- TiNbGe2Si2 in F222: DFT-PBE cell volume V 371.2 Å³, number of atoms in the cell 24, volume per atom 15.47 Å³
- RhAlI6 in C2: rVV10 unit cell volume 551.0 Å³, number of formula units Z 2